r2SCAN run on Ni2Nd2S in R-3m, no. 166 finished: volume of the conventional unit cell (hexagonal axes) = 314.5 Å³, number of atoms in the cell = 15
r2SCAN run on AlCuEr in P-62m, no. 189 finished: unit cell volume (9 atoms) = 165.5 Å³, volume per atom = 18.39 Å³
PBEsol run on CoMnSb4 in P2/m, no. 10 finished: unit cell volume (Z = 1) = 121.2 Å³
r2SCAN run on Mg3Li15N7 in P3m1, no. 156 finished: volume of the unit cell = 228.5 Å³, number of formula units Z = 1, volume per atom = 9.140 Å³
r2SCAN run on AlCdSbTe in R3m, no. 160 finished: unit cell volume (hexagonal axes) = 384.1 Å³, number of formula units Z = 3
rigid-ion Morse (force field) run on TiZrSrBaO6 in F-43m, no. 216 finished: volume of the unit cell = 537.5 Å³, number of formula units Z = 4
LAK run on PtNi5Sn2 in I4/mmm finished: volume of the unit cell = 221.6 Å³, number of formula units Z = 2, volume per atom = 13.85 Å³
r2SCAN run on MnTi2 in I4/mmm, no. 139 finished: unit cell volume (Z = 2) = 88.38 Å³
r2SCAN run on Al3AgPr in I4mm, no. 107 finished: unit cell volume = 206.7 Å³, number of formula units Z = 2
r2SCAN run on Al2InScO6 in P-3m1, no. 164 finished: volume of the conventional unit cell = 105.9 Å³, number of formula units Z = 1
r2SCAN run on AgPdO2 in Pmmm, no. 47 finished: volume of the conventional unit cell (4 atoms) = 54.51 Å³
MS1 run on In2Al2PAsSb2 in Amm2, no. 38 finished: unit cell volume = 450.2 Å³, number of formula units Z = 2
r2SCAN+D3(BJ) run on Sn4TaS5Se5 in Cm, no. 8 finished: conventional cell volume (Z = 2) = 731.2 Å³, volume per atom = 24.37 Å³
r2SCAN run on InPdPt in C2/m, no. 12 finished: unit-cell volume (Z = 4) = 199.2 Å³
r2SCAN run on In2Ru8Sc5Zr in P2/m, no. 10 finished: cell volume V (Z = 1) = 262.7 Å³
PBE run on low cristobalite (SiO2) finished: unit cell volume = 182.7 Å³, number of formula units Z = 4
HSE06 run on Ag3LiO2 in Ibam, no. 72 finished: volume of the unit cell = 342.2 Å³, number of atoms in the cell = 24
r2SCAN+rVV10 run on TaSc2FeS6 in C2/m, no. 12 finished: cell volume (80 atoms) = 1666 Å³
GFN1-xTB (tight binding) run on AlInPAs in P3m1, no. 156 finished: cell volume V = 94.99 Å³, number of formula units Z = 1
r2SCAN+rVV10 run on Ba3O2Br in P2_1/m, no. 11 finished: conventional cell volume = 399.6 Å³, number of formula units Z = 2
PBEsol run on CoPt2NiSi4 in Pm finished: volume of the conventional unit cell = 105.9 Å³, number of formula units Z = 1, volume per atom = 13.24 Å³
LDA run on L10 PtFe in P4/mmm, no. 123 finished: unit cell volume (Z = 1) = 26.09 Å³, volume per atom = 13.05 Å³
PBE run on Al6Th2Lu in P6/mmm, no. 191 finished: volume of the unit cell (9 atoms) = 204.1 Å³
optB88-vdW run on GaInSeTe in P3m1, no. 156 finished: volume of the conventional unit cell = 252.9 Å³, number of formula units Z = 2
r2SCAN run on BiNa2SbSe4 in P2/m, no. 10 finished: unit-cell volume = 211.0 Å³, number of atoms in the cell = 8
r2SCAN run on KCdAs in P4/nmm finished: cell volume V = 165.5 Å³, number of atoms in the cell = 6
rev-vdW-DF2 run on NiZnN2Cl2 in Amm2 finished: unit cell volume (Z = 2) = 182.3 Å³, volume per atom = 15.19 Å³
AM05 run on PtAgZn2 in Fm-3m finished: unit-cell volume = 230.8 Å³, number of formula units Z = 4
r2SCAN run on Zn3GeO5 in P2_1, no. 4 finished: unit cell volume = 457.6 Å³, number of formula units Z = 4
PBE run on SnSi2O6 in C222, no. 21 finished: conventional cell volume = 298.0 Å³, number of formula units Z = 2
r2SCAN run on V2Ba3O3S4 in P6_3, no. 173 finished: cell volume (Z = 2) = 536.5 Å³
HSE06+D3 run on AuNCO in Cmcm, no. 63 finished: unit-cell volume (Z = 4) = 260.9 Å³